Compound	Space group	Theory	Result
Sc$_3$Cu$_2$Ge$_4$	C2/m	DFT-r2SCAN	V$_{zz}$(Cu) 1.25 ×10²¹ V/m²; copper electric field gradient (EFG) asymmetry parameter 0.05; magnitude of the Cu quadrupole coupling constant 6.63 MHz; Cu NQR frequency ν$_{NQR}$ (highest line) 3.31 MHz
Sr$_3$Mg$_2$Sn$_9$	Immm	DFT-r2SCAN	V$_{zz}$(Mg) 0.35 ×10²¹ V/m²; magnesium electric field gradient (EFG) asymmetry parameter 0.44; magnitude of the Mg quadrupole coupling constant 1.66 MHz; Mg NQR frequency ν$_{NQR}$ (highest line) 0.482 MHz